Computed values

formula, symmetry, system, theory, remark, result
intermetallic Hf2Ga3, "Fdd2, No. 43", Mn in dilute solid solution, DFT (r2SCAN), it replaces Ga, solution energy at the solubility limit 0.27 eV; solute-induced volume change 0.3 Å³ per solute atom; solute magnetic moment 3.3 Bohr magnetons
titanium nickel oxide (Ti4Ni2O), "Fd-3m, No. 227", Sr in dilute solid solution, DFT (r2SCAN), it replaces Ti, solution energy at the solubility limit 3.23 eV; solute-induced volume change 13.3 Å³ per solute atom
alpha′-FeCo, -, La in dilute solid solution, DFT (r2SCAN), it replaces Fe, solution energy at the solubility limit 4.19 eV; solute-induced volume change 17.2 Å³ per solute atom; solute magnetic moment -0.2 Bohr magnetons
C11b Zr2Cu, -, Sb in dilute solid solution, DFT (r2SCAN), it replaces Cu, solution energy at the solubility limit 1.30 eV; solute-induced volume change 13.6 Å³ per solute atom
ruthenium(IV) oxide, "P42/mnm, No. 136", S in dilute solid solution, DFT (r2SCAN), it replaces O, solution energy at the solubility limit 2.12 eV; solute-induced volume change 8.9 Å³ per solute atom
C15 TaCo2, Fd-3m, dilute Al solute, DFT (r2SCAN), it replaces Ta, solution energy at the solubility limit 0.76 eV; solute-induced volume change -3.0 Å³ per solute atom
α-stannous oxide, "P4/nmm, No. 129", dilute titanium incorporated on the tin sublattice (Ti(Sn)), r2SCAN+rVV10, -, solution energy at the solubility limit 2.59 eV; solute-induced volume change -7.3 Å³ per solute atom; solute magnetic moment 0.5 Bohr magnetons; vacancy–solute binding energy at the most strongly binding neighbor site 1.07 eV
scandium rhodium silicide (ScRh3Si7), "R-3c, No. 167", As in dilute solid solution, DFT (r2SCAN), it replaces Si, solution energy at the solubility limit 2.22 eV; solute-induced volume change 3.4 Å³ per solute atom
oP10-chromium tetraboride, -, dilute oxygen incorporated on the boron sublattice (O(B)), DFT (r2SCAN), -, solution energy at the solubility limit 5.52 eV; solute-induced volume change 4.0 Å³ per solute atom
cobalt gallium germanide (Co3Ga2Ge), "Cmmm, No. 65", Fe in dilute solid solution, DFT (r2SCAN), it replaces Ge, solution energy at the solubility limit -0.35 eV; solute-induced volume change -1.1 Å³ per solute atom; solute magnetic moment 3.1 Bohr magnetons
CoSn, P6/mmm, dilute Si solute, DFT (r2SCAN), it replaces Sn, solution energy at the solubility limit 0.76 eV; solute-induced volume change -10.1 Å³ per solute atom
FeB-type hafnium monosilicide, "Pnma, No. 62", Y in dilute solid solution, DFT (r2SCAN), it replaces Hf, solution energy at the solubility limit 0.60 eV; solute-induced volume change 7.9 Å³ per solute atom